Calculated properties

Formula  Space group  System  Functional  Remark  Result  measured
AgSn2  R-3m  -  DFT-HSE06  doubtful: it includes the strain energy of another functional's geometry  heat of formation 0.12 eV/atom  -
Pt₆AuGa  #123  silver substitutional on gold, 1 out of 4  DFT-r2SCAN  -  cell length a 3.949 Å; unit cell dimension c 7.875 Å; ⟨dNN⟩ (dopant site, 12-fold coordination) 2.824 Å; ΔV_atom/V_atom -0.124 %  -
Ag₅Al₃  #1  -  DFT-r2SCAN  -  bare intraband plasma frequency ħω_p 6.61 eV; unscreened plasma energy (minimum over polarisation directions) 6.23 eV; lowest plasmon energy 9.68 eV; LSPR quality factor −ε′/ε″ (λ = 633 nm) 0.77; opaque-surface solar absorptance α_sol 25 %; visible light transmittance of a 10 nm film 20 %  -
Y₃Pd₂In  #123  -  DFT-r2SCAN  -  intraband plasma frequency 4.94 eV; RMS Fermi velocity 6.13 ×10⁵ m/s; resistivity–mean free path product (ρλ) 12.8 ×10⁻¹⁶ Ω m²; lowest free-carrier plasma energy 4.52 eV; maximum plasma energy ħω_p 5.13 eV; electrical resistivity times electron mean free path (ρ·λ) for transport along the best axis 11.8 ×10⁻¹⁶ Ω m²  -
NiP₂S₆  #5  -  r²SCAN+rVV10  -  G-modulus 17.5 GPa; Young's modulus 44.0 GPa; Poisson's coefficient ν 0.26; calculated density 2.89 g/cm³; K 25.0 GPa; AU 6.3  -
Mg3Y2Co2  C2/m  +3% biaxial strain in the (010) plane  DFT-PBEsol  -  V/N 20.5 Å3/atom  -
stillwellite-type BaBAsO₅  -  -  DFT-r2SCAN  -  maximum polar-mode LO frequency ωLO 1120 1/cm  -
Ni₃CrS₄  #215  -  DFT-r2SCAN  metallic, and in good metals electrons carry most of the heat  Pugh's ratio B/G 2.50; compressional wave velocity 4.62 km/s; shear wave velocity 2.36 km/s; average acoustic velocity 2.64 km/s; θD 304 K; minimal lattice thermal conductivity (k_min) 0.78 W/(m·K)  -
alpha-Zn₂V₂O₇  #15  -  DFT-r2SCAN  -  peak center of the strongest Raman line 928 1/cm; Raman peak area percent (strongest line) 47; scattering efficiency of the strongest Raman line 930 ×10⁻⁹ per cm per sr; total Raman scattering efficiency 2000 ×10⁻⁹ per cm per sr; ⟨ε∞⟩ 4.15  -
La2RuAg  P21/m  -  PET-OMat-S (machine-learned potential)  -  V/N 26.8 Å3/atom  -
Ti4CN3  C2/m  -  DFT-r2SCAN  -  compression modulus 288 GPa  -
C₁₄H₂₈N₂O₈  #2  -  r²SCAN+rVV10  -  average QTAIM atomic volume of C 7.4 Å³; average QTAIM atomic volume of H 5.2 Å³; average QTAIM atomic volume of O 16.7 Å³; average QTAIM atomic volume of N 8.7 Å³  -
CuSeO₃  #14  600 K  r²SCAN+rVV10  -  median phonon group velocity (heat-carrying modes, κ_max direction) 2.0 km/s; median phonon lifetime (heat-carrying modes, κ_max direction) 4.8 ps  -
Au₂ZrTiO₅  #166  -  r²SCAN+U  -  net magnetic moment μ 0.00 μB/atom  -
BaPt₂Sn₂  #129  -  DFT-r2SCAN  -  C_abs/V of a small sphere in water (400–700 nm) 30 μm²/μm³; C_abs/V of a small sphere in water (700–1350 nm) 5.3 μm²/μm³  -
ZnFePO5  P-1  As substituting for P, 1 in 4  DFT-HSE06  -  substitution energy 3.93 eV  -
InAl₂As₃  #8  Imm2-type ordering  DFT-HSE06  -  strong-absorption onset (α = 10 μm⁻¹) 3.041 eV; spectral reflectance at 589 nm 28.39 %; 589 nm refractive index 3.280; 589 nm extinction coefficient 0.027; 193 nm refractive index 1.851; 193 nm extinction coefficient 2.801  -
Al  #225  ε_[111] = -3.6%, uniaxial  OFR2  doubtful: the k-mesh, or the interpolation on it, may be too coarse  E(ε) − E(0) 11.33 meV/atom; tension-positive uniaxial stress -6.350 GPa  -
ZnI₂  #72  -  HSE06+D3  -  calculated direct band gap 4.11 eV; calculated band gap including spin-orbit coupling 3.10 eV; calculated density 4.93 g/cm³; energy above the lowest-energy combination of other phases 30 meV/atom  ZnI2 (I41/acd): band gap = 4.75 eV; ZnI2 (phase not stated): density = 4.74 g/cm³ (hexagonal)
C8H17BrN2  P21  -  r²SCAN+rVV10  -  elastic modulus c46 -0.9 GPa  -
In₃Al₂GaN₆  #12  -  DFT-HSE06  -  heat of formation -0.20 eV/atom  -
Zr8Al4CN3  P-3m1  -  DFT-PBEsol  -  electronic density of states near the Fermi level (within about 0.4 eV) 0.378 states/eV per atom  -
Ni₁₂Ga₃Ge  #123  -  DFT-r2SCAN  -  V/N 11.1 Å3/atom  -
Nb₂RhTe₄  #12  -  DFT-r2SCAN  -  calculated band gap including spin-orbit coupling 0.00 eV  -